formula, space group, case, method, remark, result
ScMg2Ga6, P6/mmm, -, r2SCAN, -, interband imaginary permittivity ε″ at 3 eV 15; interband imaginary permittivity ε″ at 5 eV 4.9
Ge2BiSbTe5, P1, -, PET-MAD-S 1.6 (machine-learned potential), -, G_VRH 14.99 GPa; E_Hill 36.99 GPa; Poisson's ratio from the Hill-averaged bulk and shear moduli 0.234; vL (polycrystal) 2.630 km/s; transverse acoustic velocity vT in polycrystalline form 1.549 km/s; elastic Debye temperature θD 159.5 K
Y2Mo4Cu3C3, C2/c, -, r2SCAN, -, shortest Mo–C bond length 2.07 Å; shortest Y–C bond length 2.47 Å; shortest Cu–Cu distance 2.71 Å
BaSrTiSe4, P2_1/m, free holes, HSE06 + SOC, -, thermoelectric power (TEP) at 900 K with doping of 1e+18 per cubic centimetre 716 μV/K; thermoelectric power (TEP) at 900 K with doping of 1e+19 per cubic centimetre 518 μV/K; thermoelectric power (TEP) at 900 K with doping of 1e+20 per cubic centimetre 320 μV/K; thermoelectric power (TEP) at 900 K with doping of 1e+21 per cubic centimetre 122 μV/K
orthorhombic Eu2TiO5, -, -, r2SCAN, -, zz component of the Ti electric-field-gradient tensor in its principal axis system -4.52 ×10²¹ V/m²; Ti-site field-gradient asymmetry parameter 0.19; Ti quadrupolar coupling magnitude 27.0 MHz; highest nuclear quadrupole resonance frequency of titanium 5.76 MHz
SnSe2O6, P2_1/c, -2.4% (100) biaxial strain, SevenNet-l3i5 (machine-learned potential), -, lowest Γ-point phonon frequency excluding acoustic modes (imaginary reported as negative) 35.32 1/cm
Nb3SI3Br3Cl, P3m1, -, r2SCAN+rVV10, -, enthalpy of formation -1.05 eV per atom
thallium iodate, R3m, -, r2SCAN, -, V/N 18.6 Å³ per atom
Y3AuO, Cmcm, -, r2SCAN+rVV10, -, "κ-weighted median phonon MFP (r2SCAN, BTE, 300 K) 27.0 nm; four-phonon scattering rate of heat-carrying phonons normalized to their total rate at 300 K (Boltzmann equation, r2SCAN functional) 6.7 %"
Nb4FeGa, P4/mcc, -, r2SCAN, -, DOS(EF) 0.87 per eV per atom
amorphous Hf2Si2O5N2, -, electrons trapped by the film itself, HSE06, this method missed its lab check in oxides; a learned potential made the glass, "standard deviation over sites of the vertical charge transition level above the VBM, charge -1 to 0 0.30 eV; standard deviation over sites of the vertical charge transition level above the VBM, charge -2 to -1 0.75 eV"
Sr2InSe4, P-1, -, r2SCAN+rVV10 shifted to the HSE06 gap, -, computed absorption onset relative to the band gap 0.09 eV; threshold energy for direct absorption of 10 per micrometer 3.33 eV; direct optical absorption coefficient α at λ = 589 nm 1.2 per μm; limiting efficiency of a 0.5-micrometre-thick solar cell based on the direct absorption spectrum 20.1 %